{"formula": "VIrGa", "sg": "Cmcm, No. 63", "xc": "r2SCAN", "sizes of spin moments (with spin-orbit coupling, V) [μB]": 1.13}
{"formula": "Cu2Cr3HfS8", "sg": "Pmna, No. 53", "xc": "r2SCAN", "sizes of spin moments (with spin-orbit coupling, Cr) [μB]": 2.72, "net spin moment (with spin-orbit coupling) [μB per formula unit]": 8.11}
{"formula": "RaLa2Fe2O7", "sg": "I4/mmm, No. 139", "xc": "r2SCAN+U", "sizes of spin moments (with spin-orbit coupling, Fe) [μB]": 3.89}
{"formula": "Tl2CuNp3O12", "sg": "P-1, No. 2", "xc": "r2SCAN+U", "sizes of spin moments (with spin-orbit coupling, Cu) [μB]": 0.69, "net spin moment (with spin-orbit coupling) [μB per formula unit]": 1.93}
{"formula": "Ni2Rh5Pt", "sg": "I4/mmm, No. 139", "xc": "r2SCAN", "sizes of spin moments (with spin-orbit coupling, Ni) [μB]": 1.01, "sizes of spin moments (with spin-orbit coupling, Rh) [μB]": 0.52, "sizes of spin moments (with spin-orbit coupling, Pt) [μB]": 0.21, "net spin moment (with spin-orbit coupling) [μB per formula unit]": 4.58}
{"formula": "CePu2I6", "sg": "C2/m, No. 12", "xc": "r2SCAN+rVV10", "sizes of spin moments (with spin-orbit coupling, Ce) [μB]": 1.41, "sizes of spin moments (with spin-orbit coupling, Pu) [μB]": 5.26, "net spin moment (with spin-orbit coupling) [μB per formula unit]": 13.71}
{"formula": "LiFeWO4Cl", "sg": "P2_1/m, No. 11", "xc": "r2SCAN+U", "sizes of spin moments (with spin-orbit coupling, Fe) [μB]": 3.40}
{"formula": "CeCm3(PO4)4", "sg": "Cm, No. 8", "xc": "r2SCAN+U", "sizes of spin moments (with spin-orbit coupling, Ce) [μB]": 0.94, "sizes of spin moments (with spin-orbit coupling, Cm) [μB]": 6.30, "net spin moment (with spin-orbit coupling) [μB per formula unit]": 5.85}